First-principles data

Crystal  Space group  Method  Result
FeBaF₅  P2₁/c  r2SCAN+U  per-axis rms displacement of Ba atoms from equilibrium at 298 K 0.100 Å; per-axis rms displacement of Fe atoms from equilibrium at 298 K 0.091 Å; per-axis rms displacement of F atoms from equilibrium at 298 K 0.130 Å
orthorhombic HfSrO₃  Pnma  DFT-r2SCAN  per-axis rms displacement of Sr atoms from equilibrium at 298 K 0.085 Å; per-axis rms displacement of Hf atoms from equilibrium at 298 K 0.054 Å; per-axis rms displacement of O atoms from equilibrium at 298 K 0.087 Å
PaKAs₂  R-3m  r2SCAN+rVV10  per-axis rms displacement of K atoms from equilibrium at 298 K 0.130 Å; per-axis rms displacement of Pa atoms from equilibrium at 298 K 0.083 Å; per-axis rms displacement of As atoms from equilibrium at 298 K 0.094 Å
LuAlO3  Pnma  DFT-r2SCAN  per-axis rms displacement of Lu atoms from equilibrium at 298 K 0.059 Å; per-axis rms displacement of Al atoms from equilibrium at 298 K 0.056 Å; per-axis rms displacement of O atoms from equilibrium at 298 K 0.065 Å
CrTl₂NaF₆  Fm-3m  r2SCAN+U  per-axis rms displacement of Na atoms from equilibrium at 298 K 0.111 Å; per-axis rms displacement of Tl atoms from equilibrium at 298 K 0.137 Å; per-axis rms displacement of Cr atoms from equilibrium at 298 K 0.088 Å; per-axis rms displacement of F atoms from equilibrium at 298 K 0.135 Å
ZnCN₂  R-3m  DFT-r2SCAN  per-axis rms displacement of Zn atoms from equilibrium at 298 K 0.091 Å; per-axis rms displacement of C atoms from equilibrium at 298 K 0.084 Å; per-axis rms displacement of N atoms from equilibrium at 298 K 0.097 Å
Bi₂O₂Se  I4/mmm  DFT-r2SCAN  per-axis rms displacement of Bi atoms from equilibrium at 298 K 0.108 Å; per-axis rms displacement of O atoms from equilibrium at 298 K 0.089 Å; per-axis rms displacement of Se atoms from equilibrium at 298 K 0.127 Å
W₂Gd₂O₇  I4₁/a  r2SCAN+U  per-axis rms displacement of Gd atoms from equilibrium at 298 K 0.078 Å; per-axis rms displacement of W atoms from equilibrium at 298 K 0.053 Å; per-axis rms displacement of O atoms from equilibrium at 298 K 0.078 Å
SrCaTe4  P4/nbm  r2SCAN+rVV10  per-axis rms displacement of Sr atoms from equilibrium at 298 K 0.113 Å; per-axis rms displacement of Ca atoms from equilibrium at 298 K 0.117 Å; per-axis rms displacement of Te atoms from equilibrium at 298 K 0.113 Å
maleevite (BaSi₂B₂O₈)  -  DFT-r2SCAN  per-axis rms displacement of Ba atoms from equilibrium at 298 K 0.083 Å; per-axis rms displacement of Si atoms from equilibrium at 298 K 0.060 Å; per-axis rms displacement of B atoms from equilibrium at 298 K 0.069 Å; per-axis rms displacement of O atoms from equilibrium at 298 K 0.083 Å
In₂Cu₂O₅  Pna2₁  DFT-r2SCAN  per-axis rms displacement of Cu atoms from equilibrium at 298 K 0.077 Å; per-axis rms displacement of In atoms from equilibrium at 298 K 0.067 Å; per-axis rms displacement of O atoms from equilibrium at 298 K 0.077 Å
SmRbS₂  R-3m  r2SCAN+rVV10  per-axis rms displacement of Rb atoms from equilibrium at 298 K 0.123 Å; per-axis rms displacement of Sm atoms from equilibrium at 298 K 0.088 Å; per-axis rms displacement of S atoms from equilibrium at 298 K 0.094 Å
NbBaO₂N  P4mm  DFT-r2SCAN  per-axis rms displacement of Ba atoms from equilibrium at 298 K 0.079 Å; per-axis rms displacement of Nb atoms from equilibrium at 298 K 0.059 Å; per-axis rms displacement of O atoms from equilibrium at 298 K 0.088 Å; per-axis rms displacement of N atoms from equilibrium at 298 K 0.084 Å
Sn₃As₄  P-43m  r2SCAN+rVV10  per-axis rms displacement of Sn atoms from equilibrium at 298 K 0.108 Å; per-axis rms displacement of As atoms from equilibrium at 298 K 0.112 Å
K2FeF5  C2/m  r2SCAN+U  per-axis rms displacement of K atoms from equilibrium at 298 K 0.128 Å; per-axis rms displacement of Fe atoms from equilibrium at 298 K 0.091 Å; per-axis rms displacement of F atoms from equilibrium at 298 K 0.137 Å
MgGeTeO₆  P-31c  DFT-r2SCAN  per-axis rms displacement of Mg atoms from equilibrium at 298 K 0.079 Å; per-axis rms displacement of Ge atoms from equilibrium at 298 K 0.059 Å; per-axis rms displacement of Te atoms from equilibrium at 298 K 0.054 Å; per-axis rms displacement of O atoms from equilibrium at 298 K 0.070 Å
Ga₂CuAgO₄  P-6m2  DFT-r2SCAN  per-axis rms displacement of Ag atoms from equilibrium at 298 K 0.086 Å; per-axis rms displacement of Cu atoms from equilibrium at 298 K 0.099 Å; per-axis rms displacement of Ga atoms from equilibrium at 298 K 0.065 Å; per-axis rms displacement of O atoms from equilibrium at 298 K 0.070 Å
IrGd₂O₆  P2₁2₁2₁  DFT-r2SCAN  per-axis rms displacement of Gd atoms from equilibrium at 298 K 0.070 Å; per-axis rms displacement of Ir atoms from equilibrium at 298 K 0.059 Å; per-axis rms displacement of O atoms from equilibrium at 298 K 0.087 Å
melilite-type Be₂Ho₂SiO₇  -  DFT-r2SCAN  per-axis rms displacement of Ho atoms from equilibrium at 298 K 0.061 Å; per-axis rms displacement of Be atoms from equilibrium at 298 K 0.069 Å; per-axis rms displacement of Si atoms from equilibrium at 298 K 0.055 Å; per-axis rms displacement of O atoms from equilibrium at 298 K 0.071 Å
Sc₂Nd₂BaO₇  P4₂/mnm  DFT-r2SCAN  per-axis rms displacement of Ba atoms from equilibrium at 298 K 0.083 Å; per-axis rms displacement of Nd atoms from equilibrium at 298 K 0.065 Å; per-axis rms displacement of Sc atoms from equilibrium at 298 K 0.062 Å; per-axis rms displacement of O atoms from equilibrium at 298 K 0.085 Å
Ca2MnZrO6  P21/c  r2SCAN+U  per-axis rms displacement of Ca atoms from equilibrium at 298 K 0.081 Å; per-axis rms displacement of Mn atoms from equilibrium at 298 K 0.051 Å; per-axis rms displacement of Zr atoms from equilibrium at 298 K 0.056 Å; per-axis rms displacement of O atoms from equilibrium at 298 K 0.077 Å
ZnSnF6  R-3  DFT-r2SCAN  per-axis rms displacement of Zn atoms from equilibrium at 298 K 0.095 Å; per-axis rms displacement of Sn atoms from equilibrium at 298 K 0.085 Å; per-axis rms displacement of F atoms from equilibrium at 298 K 0.121 Å
NiTi3S6  R-3  DFT-r2SCAN  per-axis rms displacement of Ni atoms from equilibrium at 298 K 0.095 Å; per-axis rms displacement of Ti atoms from equilibrium at 298 K 0.086 Å; per-axis rms displacement of S atoms from equilibrium at 298 K 0.077 Å
AlDyO₃  Pnma  DFT-r2SCAN  per-axis rms displacement of Dy atoms from equilibrium at 298 K 0.060 Å; per-axis rms displacement of Al atoms from equilibrium at 298 K 0.055 Å; per-axis rms displacement of O atoms from equilibrium at 298 K 0.066 Å